Computed values

Task: estimate the rMS-RPBEl result for RbNa2MnO4 (space group I-4, tetragonal) (remark: another spin order may be lower).
Answer: net magnetic moment 2.0 μB/formula unit

Q: What does r2SCAN+rVV10 give for WMoO6 (space group Pmc2_1, orthorhombic)?
A: The total magnetic moment per formula unit is 0.00 μB.

Task: estimate the DFT-HSE06 result for Bi4O4Se3 (space group Amm2).
Answer: magnetic moment 0.00 μB/formula unit

Task: estimate the r2SCAN+rVV10 result for NbBr4 (space group C2/m).
Answer: magnetic moment per formula unit 0.00 μB